crystal	symmetry	system	method	remark	result
CoTaTi2	Ama2, orthorhombic	lattice fixed to that of Ti2TaIr	MGGAC	-	average DOS within approximately ±0.2 eV of the Fermi level 1.143 states/eV per atom
AlInP2	I-42d, tetragonal	-	r2SCAN+rVV10	-	bulk modulus B0 81 GPa
AgZr2	I4/mmm, tetragonal	-	r²SCAN	-	average self-force constant of Zr 135 N/m; average self-force constant of Ag 53 N/m
(C4H4N2)(C2I2F4)	P-1	-	r2SCAN+rVV10	-	number of electrons in occupied 5p states per I atom 4.9; DOS-weighted average of E − E_VBM over occupied I 5p states -0.93 eV; number of electrons in occupied 2p states per F atom 5.2; DOS-weighted average of E − E_VBM over occupied F 2p states -6.03 eV
MnSeO3	P21/c	-	r2SCAN+U	-	energy offset ΔE to the next same-spin valence band 0.19 eV
Co4MgO8	C2/m, monoclinic	-	r2SCAN+U	-	Pugh's ductility index (B/G) 1.62; vl 6.52 km/s; S-wave velocity VS 3.80 km/s; average acoustic velocity 4.21 km/s; Debye temperature (ΘD) 580 K; minimum phonon thermal conductivity 1.7 W/(m·K)
NaKTeBr6	P312, trigonal	neutral Li at an interstitial site (Li_i), simulation box of 27 atoms	LDA	doubtful	total magnetization of the cell 0.000 Bohr magnetons; maximum local spin moment 0.000 Bohr magnetons
NbTi4SiSb2	I4/mcm, tetragonal	-	r²SCAN	-	imaginary dielectric function ε2 (interband only) at 3 eV 14; imaginary dielectric function ε2 (interband only) at 5 eV 10